First-principles data

the Boltzmann equation for a metal (r2SCAN, scaled by Ziman's formula, with PBEsol's spin-orbit correction) run on Y3As2Te in #164 finished: phonon-limited resistivity at 77 K by Ziman's formula in r2SCAN, with any correction for spin-orbit coupling = 3.02 μΩ cm